Calculated properties

At the r²SCAN level, LaYO3 [Imma] shows a bulk modulus of 132 GPa.